DFT results

ZnTe (zinc telluride), K hopping between interstitial positions, q=+1 | r2SCAN (remark: The lowest form's or the saddle's largest moves, in the smaller cell and then in HSE06, add up to over 0.8 Å, so HSE06's value is less sure) | migration barrier (in all three dimensions) 1.11 eV
CdIn2SiO6 (R3, No. 146) | r²SCAN+D4 | lowest optical phonon at the zone centre (negative if imaginary) 105.7 cm⁻¹ | mean electronic relative permittivity 4.176 | long-wavelength refractive index (mean over directions) 2.044 | birefringence (extraordinary less ordinary index) -0.058
Sc2RuZn2(001) (I4/mmm, No. 139), outermost layer Zn, subsurface Zn | r2SCAN | work function 4.1 eV
MgRh2Zn (Fm-3m, No. 225) | r2SCAN | colour CIELAB (L*) 74 | colour CIELAB (a*) 3 | colour CIELAB (b*) -4 | colour CIELAB (C*) 4
NaInS2 (10-14) covered by ZnSe (110) | r²SCAN+rVV10 with HSE06 band edges | valence offset (film less substrate) 1.16 eV | conduction offset (film less substrate) 0.692 eV
Mn6FeGaN2 (Fm-3m) | r2SCAN | shear modulus 79 GPa | Young's modulus 198 GPa
FeCoAl2 (P4/mmm, No. 123), substitutional Ga on the Co site, 1 in every 8 substituted | PBEsol | substitution energy 1.3 eV
langasite-type Sr3Al3TaSi2O14, gap: HSE06, wavelength: 470, thickness: 500 | r²SCAN with independent particles and HSE06's gap, where absorption reaches 1 per μm (remark: by direct transitions alone, 0.05 eV above the indirect gap) | photon energy at which absorption reaches 1 per μm 6.51 eV